TiMoAl4 (Imma) | HSE06 | calculated band gap 0.00 eV
Re7CN2 (Amm2) | r2SCAN | net moment 0.00 μB per atom